Computed values

formula & symmetry & theory & result \\
\hline
Br5Rh2Te & P-1 & r2SCAN+D4 & volume of the conventional unit cell (Z = 2) 413.3 Å³; volume per atom 25.83 Å³ \\
wurtzite cadmium(II) selenide & - & RPBE & volume of the conventional unit cell (4 atoms) 124.6 Å³; volume per atom 31.14 Å³ \\
bismuth sulphide (Bi2S3) & R-3m & PET-MAD-S 1.6+D3(BJ) (machine-learned potential) & volume of the conventional unit cell (hexagonal axes) 389.3 Å³; number of formula units Z 3 \\
BeCu2O3 & I-4m2 & r2SCAN+U & volume of the conventional unit cell 112.6 Å³; number of formula units Z 2 \\
L21 Co2FeGa & - & DFT-PBEsol & volume of the conventional unit cell (16 atoms) 179.0 Å³ \\
As2Mo5P3 & P-6m2 & N12 & volume of the conventional unit cell 144.5 Å³; number of atoms in the cell 10; volume per atom 14.45 Å³ \\
half-Heusler DyNiSb & - & PET-OMat-S (machine-learned potential) & volume of the conventional unit cell 255.6 Å³; number of formula units Z 4; volume per atom 21.30 Å³ \\
Pb2Sn3HgS6 & Cm & vdW-DF2 & volume of the conventional unit cell (24 atoms) 697.8 Å³; volume per atom 29.07 Å³ \\
O5VW & Cc & SevenNet-l3i5 (machine-learned potential) & volume of the conventional unit cell (28 atoms) 328.9 Å³ \\
BaHfO6SrZr & P4/nmm & MACE-MPA-0+D3(BJ) (machine-learned potential) & volume of the conventional unit cell 291.4 Å³; number of formula units Z 2 \\
FKO15V6 & Amm2 & PBE+U & volume of the conventional unit cell (46 atoms) 545.1 Å³; volume per atom 11.85 Å³ \\
GeS6SiSn & Cc & DFT-PBE & volume of the conventional unit cell 927.0 Å³; number of formula units Z 4 \\
SrTe3 & P-42_1m & PET-OMat-S (machine-learned potential) & volume of the conventional unit cell (8 atoms) 266.2 Å³ \\
Mg5Se4Te & I-4m2 & PET-OMat-S (machine-learned potential) & volume of the conventional unit cell (20 atoms) 567.5 Å³ \\
MnTi2Br6 & C2/m & r2SCAN+U+rVV10 & volume of the conventional unit cell (Z = 2) 487.1 Å³ \\
InTi3 & I4/mmm & DFT-r2SCAN & volume of the conventional unit cell (Z = 2) 144.2 Å³; volume per atom 18.03 Å³ \\